Calculated properties

Within r2SCAN meta-GGA, Ti3Nb2Mn5 (R-3m) is found to have a density of 7.34 g/cm³, a cohesive energy of 4.38 eV/atom and a states at Fermi level of 0.70 per eV per atom.
Within r2SCAN + spin-orbit coupling, Na2Zn2O3 (P21/c) is found to have a undoped carriers of each sign (900 K) of 3.5e+15 per cm³.
scheelite LuNbO4 (I41/a) was studied in MACE-MPA-0 (machine-learned potential), where its lowest optical phonon at the zone centre (negative if imaginary) equals 101.7 cm⁻¹.
A (041) slab of Zr3P (Cmcm) was studied in r2SCAN meta-GGA, where its surface energy equals 1.89 J/m².
Within r2SCAN+U, NaPb2PuCl8 (P2/m) is found to have an energy above hull of 37 meV/atom and a density of 4.31 g/cm³.
Within GGA-PBEsol, dibarium germanate (Ba2GeO4) (P21/c) is found to have an electron effective mass of 0.39 electron masses.
Ge2TcO6 (P-31m) (start: HSE06) was studied in spin-polarised G₀W₀@HSE06 (with r2SCAN+U's spin-orbit coupling added), where its band gap by G0W0 from HSE06 with spin-orbit coupling equals 3.22 eV, its splitting of the conduction edge between the spins by G0W0 from HSE06 with spin-orbit coupling equals 0.00 eV and its margin from the conduction edge up to the lowest empty d level by G0W0 from HSE06 with spin-orbit coupling equals 0.00 eV.
CuAs2Se (P3m1) was studied in r2SCAN+rVV10, where its mean Bader basin volume (Cu) equals 14.1 Å³, its mean Bader basin volume (As) equals 22.3 Å³ and its mean Bader basin volume (Se) equals 24.9 Å³.